Simulation summary

Formula	Space group	Functional	Remark	Result
tetragonal Y4AgCd	P4/mmm	MACE-MPA-0 (machine-learned potential)	-	cell volume 170.1 Å³; number of atoms in the cell 6
orthorhombic Ca5Sn2As6	Pbam	r²SCAN+rVV10	-	cell volume (26 atoms) 663.0 Å³
monoclinic Sb2S2Te	C2/m	r²SCAN+rVV10	-	cell volume (10 atoms) 269.7 Å³
orthorhombic TiCr3	Immm	r2SCAN	-	cell volume (Z = 2) 99.32 Å³
monoclinic AuSbTe	C2/m	r2SCAN	-	cell volume 339.2 Å³; number of atoms in the cell 12
Au2ZnSiTe4	I-4	PBEsol+D3(BJ)	-	cell volume 441.2 Å³; number of atoms in the cell 16
tetragonal La4YS4	I4/m	r²SCAN+rVV10	-	cell volume (18 atoms) 479.5 Å³
perovskite TlCrO3	-	r²SCAN+U	-	cell volume 221.8 Å³; number of atoms in the cell 20
monoclinic MgCd3Hf4Pt6	Pm	PBEsol	doubtful: it relaxed to a cell whose proportions differ from the given one's by over 8%	cell volume 260.9 Å³; number of formula units Z 1; volume per atom 18.64 Å³
Zn2Ge2As3P	C2	r2SCAN	-	cell volume 349.5 Å³; number of atoms in the cell 16; volume per atom 21.84 Å³
tetragonal LiIn5S4Se4	P-42m	PET-OMAD-S (machine-learned potential)	-	cell volume (Z = 1) 364.1 Å³
orthorhombic MgLiVO4	Cmcm	HSE06	-	cell volume (Z = 4) 299.8 Å³
Li2PdGa	F-43m	PBEsol	-	cell volume (16 atoms) 219.8 Å³
monoclinic La4Bi3Se	P2/c	r²SCAN+rVV10	-	cell volume 548.8 Å³; number of formula units Z 2
monoclinic W5Mo3	P2	EAM (force field)	-	cell volume 126.6 Å³; number of formula units Z 1
hexagonal Pd2Ge	P-62m	PBEsol	-	cell volume (9 atoms) 132.4 Å³; volume per atom 14.71 Å³
rhombohedral KTlO2	R-3m	LDA	-	cell volume (hexagonal axes, 12 atoms) 179.1 Å³
Ruddlesden-Popper Ba3Zr2S7	P42/mnm	r²SCAN-L	-	cell volume 1284 Å³; number of atoms in the cell 48
KPb2NpBr8	P2/m	r²SCAN+U	-	cell volume (12 atoms) 457.0 Å³
rhombohedral Al6ScInN8	R-3m	PBE	-	cell volume (hexagonal axes) 450.7 Å³; number of formula units Z 3
orthorhombic Ca2ZrO4	Pbam	r2SCAN	-	cell volume 185.1 Å³; number of atoms in the cell 14
tetragonal La2Ni3PdGe4	P-4m2	r2SCAN	-	cell volume (Z = 1) 176.2 Å³; volume per atom 17.62 Å³
trigonal KAgSnCl6	P312	rSCAN	-	cell volume 266.5 Å³; number of formula units Z 1
tetragonal NbRh3In2	P4/mmm	MACE-MPA-0 (machine-learned potential)	-	cell volume 100.3 Å³; number of formula units Z 1